{"formula": "hafnia", "sg": "P4₂/nmc, No. 137", "case": "hole transport", "xc": "HSE06 + spin-orbit coupling", "maximum S²σ/τ at 300 K [×10¹⁰ W/(m K² s)]": 54, "maximum S²σ/τ at 600 K [×10¹⁰ W/(m K² s)]": 95, "maximum S²σ/τ at 900 K [×10¹⁰ W/(m K² s)]": 120}
{"formula": "Ga₃Ti/a-SiO₂ interface", "xc": "r2SCAN meta-GGA", "remark": "a learned potential made the glass", "Φm,eff [eV]": 4.26, "Φm,vac (separated metal slab) [eV]": 4.36, "work per unit area to separate the interface without relaxation [J/m²]": 0.098}